DFT results

When amorphous Ge$_{37}$Si$_{18}$Se$_{45}$ (at.%) is calculated with r²SCAN with HSE06's shift (remark: a learned potential made the glass), the n at 1550 nm is 3.297.